Simulation summary

compound  space group  functional  result
tetragonal Ga6 In1 P7  I-4m2  PET-MAD-S 1.6 (machine-learned potential)  unit cell volume 586.8 Å³; number of atoms in the cell 28; volume per atom 20.96 Å³
orthorhombic Ca1 Cu2 Ga4 Y1  Amm2  r2SCAN  unit cell volume 283.6 Å³; number of atoms in the cell 16; volume per atom 17.73 Å³
LuLi5  C2/m  r2SCAN  unit cell volume (12 atoms) 263.8 Å³
cubic ordered GaP0.25As0.75  P-43m  SOGGA  cell volume V (8 atoms) 174.0 Å³
KIF4  Pm-3m  PBE  cell volume V 488.0 Å³; number of formula units Z 3
tetragonal F6 Fe1 Ni2  P42/mnm  r2SCAN+U  volume of the conventional unit cell 207.2 Å³; number of atoms in the cell 18
monoclinic Cd5 Hg1 Se3 Te3  Pm  WC  cell volume V 369.7 Å³; number of atoms in the cell 12; volume per atom 30.80 Å³
triclinic F2 Lu6 Mg3 N2 O2 Se6  P-1  r2SCAN+rVV10  conventional cell volume (Z = 1) 368.6 Å³; volume per atom 17.55 Å³